DFT results

With r2SCAN meta-GGA, we obtain for Sn<sub>2</sub>TiBaO<sub>6</sub> (P4mm) (remark: doubtful: the cell may not be fully relaxed) a unit-cell volume of 133.5 Å³ and a number of atoms in the cell of 10. With PW91, we obtain for Si<sub>2</sub>SnGe (P-4m2) a cell volume V of 99.45 Å³, a number of formula units Z of 1 and a volume per atom of 24.86 Å³. Calculations on Nb2O5 (P21/m) with r2SCAN+D3(BJ)-ATM yield a cell volume V of 176.3 Å³ and a number of formula units Z of 2. With HSE06 hybrid DFT, we obtain for Cs2NiF5 (P4/mmm) a volume of the conventional unit cell (Z = 1) of 171.6 Å³. Calculations on SnAlBa<sub>2</sub>As (P2<sub>1</sub>/m) with r2SCAN meta-GGA yield a volume of the conventional unit cell of 364.8 Å³ and a number of formula units Z of 2. With rev-vdW-DF2, we obtain for Zr<sub>2</sub>Hf<sub>4</sub>Mg<sub>3</sub> (P-1) (remark: doubtful: the cell isn't fully relaxed) a cell volume V of 206.3 Å³ and a number of atoms in the cell of 9. With DFT-LDA, we obtain for Ga<sub>2</sub>NP (Cm) a volume of the conventional unit cell (Z = 6) of 363.1 Å³. Calculations on Ta<sub>3</sub>Hf<sub>2</sub>C<sub>5</sub> (R-3m) with DFT (PBEsol) yield a unit cell volume (hexagonal axes) of 342.2 Å³ and a number of atoms in the cell of 30.